Formula & Symmetry & Case & measured & Theory & Remark & Refractive index & Birefringence \\
\hline
CoTa2O6 & P42/mnm & - & - & BLYP & of the electrons alone, at long wavelengths & 2.56 & 0.0812 \\
DyFeO3 & Pnma & on the r2SCAN+D4 structure & size of the birefringence 0.034 (orthorhombic perovskite, at 633 nm) & HSE06 hybrid DFT & on the structure from r²SCAN+D4, of the electrons alone, at long wavelengths & 2.23 & 0.0512 \\